Simulation summary

* BaAgInSe3 (space group P2_1/m): HSE calculated minimum direct energy gap 1.33 eV, calculated electronic band gap Eg with SOC included 1.31 eV
* Rb3Ba2RhO6 (space group C2/m): r²SCAN electron density-of-states effective mass 3.4 m_e, effective density of states in the conduction band at 300 K 1.6e+20 cm^-3, energy of the next same-spin conduction band above the lowest conduction band 0.03 eV, energy separation to the opposite-spin conduction band minimum 1.58 eV, mh* 7.8 m_e, hole density-of-states effective mass 6.9 m_e